Simulation summary

1. ScRhFeCd (F-43m): r2SCAN+rVV10 unit cell volume (Z = 4) 259.0 Å³, volume per atom 16.19 Å³
2. Pd16SbP5 (P-1): r²SCAN cell volume 326.7 Å³, number of formula units Z 1
3. Ag5LiF6 (P-3m1, No. 164): PET-MAD-S 1.6 (machine-learned potential) volume of the unit cell 157.6 Å³, number of atoms in the cell 12
4. Sr2Sb2O2S3 (C2/m, No. 12): GGA-PBEsol volume of the conventional unit cell 383.1 Å³, number of atoms in the cell 18